Calculated properties

glassy SiN1.333, titanium dopant on a silicon site (Ti_Si) / HSE06 (remark: this method failed its lab check in oxides; a learned potential made the glass; the carrier often lies away from the defect) / standard deviation over sites of the +1/0 transition level above the valence band edge: 0.17 eV / standard deviation over sites of the -1/-2 transition level above the valence band edge: 0.38 eV / standard deviation over sites of the 0/-2 transition level above the valence band edge: 0.26 eV